tetragonal YTe2 (100) [No. 129], 11.0 Å film / DFT-r2SCAN / surface energy 0.43 J m-2
Pd2Ge [I4/mmm], Bi substituting for Ge, 1 in 8 / DFT-PBEsol / substitutional energy 1.55 eV
Ba2ZnS3 [Pnma], at 300 K / r2SCAN+rVV10 / heat-carrier mean free path (median) 33 nm / median speed of heat-carrying phonons 2.2 km/s / median relaxation time τ of the heat carriers 14 ps
Mg2CoPd9 [P4/mmm] / DFT-r2SCAN / formation energy per atom -0.30 eV atom⁻¹
Sc3ZrPt2 [Pmc21] / DFT-r2SCAN / density of states at the Fermi level with spin-orbit coupling 0.83 per eV per atom / SOC-corrected cohesive energy 5.65 eV atom⁻¹
hexagonal GdPdSn [No. 189] / DFT-r2SCAN / C13 78.16 GPa / C33 138.8 GPa / C44 56.23 GPa / highest spin moment of any atom 7.137 μ_B / Poisson's ratio νH in the Hill approximation 0.294 / longitudinal sound velocity vl (polycrystalline) 4.134 km/s
rhombohedral ordered ZnSi0.5Ge0.5Se3 [No. 146], +1.5% uniaxial strain along [0001] / optPBE-vdW / total energy per atom referenced to zero strain 0.361 meV atom⁻¹ / axial stress under uniaxial loading (tensile positive) 0.361 GPa
orthorhombic TbRuSi [No. 62] / DFT-r2SCAN / plasma frequency 2.9 eV / r.m.s. band velocity at the Fermi level 0.27 ×10⁶ m/s / electron–phonon coupling-weighted log-average phonon energy ħω_log 17 meV / ħω̄_2 22 meV / λ⟨ω²⟩ 260 meV² / phonon energy at 50% of the integrated e-ph coupling strength λ 16 meV
Zr7Pt3 [P63mc] / DFT-r2SCAN / formation energy per atom -0.74 eV atom⁻¹
NiTaO4 [P2/c], at 300 K / r2SCAN+U / heat-carrier mean free path (median) 36 nm / median speed of heat-carrying phonons 2.8 km/s / median relaxation time τ of the heat carriers 10 ps
trigonal AgCu2Se2 [No. 164] / r2SCAN+rVV10 / worst-axis resistivity scaling figure of merit ρ0 × λ 134 ×10⁻¹⁶ Ω m²
monoclinic Sr5Ca3MnFe7O24 [No. 8] / r2SCAN+U / Sr 4d projected DOS at the Fermi level (states/eV per Sr atom) 0.003 / Ca 3d projected DOS at the Fermi level (states/eV per Ca atom) 0.003 / Mn 3d projected DOS at the Fermi level (states/eV per Mn atom) 0.051 / Fe 3d projected DOS at the Fermi level (states/eV per Fe atom) 0.10 / O 2p projected DOS at the Fermi level (states/eV per O atom) 0.12
Hf3SiO8 [I-42m], Si 2p core level, reference: silicon, in space group 227 / DFT-r2SCAN / core-level-to-VBM binding energy difference 99.57 eV / core-level shift (CLS) 0.78 eV / initial-state contribution to the core-level shift -1.05 eV / final-state relaxation component of ΔBE 1.83 eV
rhombohedral RbBaSrO6Br [No. 160] / DFT-r2SCAN / volume per atom 17.2 Å^3/atom
tetragonal Pd5Ag2Sb [No. 139] / DFT-r2SCAN / EFG tensor eigenvalue Vzz for Ag 0.46 ×10²¹ V/m² / asymmetry parameter η of the Ag EFG tensor 0.00 / EFG tensor eigenvalue Vzz for Sb -4.59 ×10²¹ V/m² / asymmetry parameter η of the Sb EFG tensor 0.00 / size of the Sb NMR quadrupolar coupling CQ 60.2 MHz / frequency of the uppermost Sb NQR line 18.1 MHz
triclinic C4H8N3O4P [No. 1], at 1.5 GPa / DFT (LDA) (remark: doubtful) / electron effective mass 2.65 m₀
monolayer InSe on NiAl(110) / r2SCAN+rVV10 / unrelaxed work of separation W_sep 0.380 J m-2 / height of the monolayer above the substrate surface 3.05 Å / work function Φ of the contact 4.86 eV / E_vac(with sheet) − E_vac(without sheet) -0.253 eV
orthorhombic Tl2SeO4 [No. 62] / HSE06, corrected for spin-orbit coupling (remark: it relaxed far from the starting structure) / theoretical Eg 4.55 eV
rhombohedral MgMn3Cl8 [No. 166] / r2SCAN+U+rVV10 / NN Mg–Cl separation 2.51 Å / NN Mn–Cl separation 2.54 Å
tetragonal Sr5Rh2Sb [No. 140] / DFT-r2SCAN / antimony site moment 0.04 μ_B
maricite NaFePO4, at 600 K / r2SCAN+U / heat-carrier mean free path (median) 5.8 nm / median speed of heat-carrying phonons 3.0 km/s / median relaxation time τ of the heat carriers 1.7 ps
monoclinic CuInTiSe3 [No. 11] / DFT-r2SCAN / mean energy of the filled titanium 3d states measured from the Fermi level -3.01 eV / 4p orbital population per Se atom (occupied states) 4.6 / mean energy of the filled selenium 4p states measured from the Fermi level -3.62 eV
tetragonal LaGa4 [No. 139] / DFT-r2SCAN / formation energy per atom -0.56 eV atom⁻¹
trigonal Tl3Mg2CdF9 [No. 164] / DFT-r2SCAN / electronic band gap at the r2SCAN level without SOC 4.35 eV
tetragonal Ba2LaZn2TaO8 [No. 123] / r2SCAN with spin–orbit coupling (remark: The undoped crystal's own electrons and holes change the coefficient by 10 μV/K or more up to 10¹⁸ per cm³ at 300 K, up to 10¹⁹ at 600 K and up to 10²⁰ at 900 K, and the second set's often at heavier doping and lower temperature too. Those values, of which some even have their sign reversed, hang on the gap, and on giving electrons and holes the same relaxation time. r2SCAN usually makes a gap too narrow. HSE06 gives these bands a gap of 1.27 eV) / intrinsic Seebeck coefficient along the a axis at 300 K -136 μV K⁻¹ / intrinsic Seebeck coefficient along the a axis at 600 K -67 μV K⁻¹ / intrinsic Seebeck coefficient along the a axis at 900 K -42 μV K⁻¹
hexagonal Rb8SnO6 [No. 185] / r2SCAN+rVV10 / formation energy per atom -1.43 eV atom⁻¹
rhombohedral KSmSe2 [No. 166], at 0.5 GPa / SCAN+rVV10 / volume per atom 29.6 Å^3/atom
monoclinic Ta7C [No. 12] / DFT-r2SCAN / volume per atom 16.7 Å^3/atom
K3TaNb2O9 [P-3] / DFT-HSE06 / theoretical Eg 5.55 eV
monoclinic ordered SrSe0.25S0.75 [No. 12], v_{Se}, in the growth that favours it most / r2SCAN+rVV10 with HSE06 band edges (remark: further charges may be stable) / E_f(q = +2, EF = E_VBM) -3.79 eV / E_f(q = +1, EF = E_VBM) -2.30 eV / E_f(q = 0, EF = E_VBM) 0.46 eV
trigonal MgAlNbWN4 [No. 156] / DFT-HSE06 / theoretical Eg 0.74 eV
orthorhombic Sc3PtAg2 [No. 65] / DFT-r2SCAN / 3d orbital population per Sc atom (occupied states) 1.8 / mean energy of the filled scandium 3d states measured from the Fermi level -2.18 eV / 5d orbital population per Pt atom (occupied states) 9.0 / mean energy of the filled platinum 5d states measured from the Fermi level -3.78 eV / 4d orbital population per Ag atom (occupied states) 9.7 / mean energy of the filled silver 4d states measured from the Fermi level -5.41 eV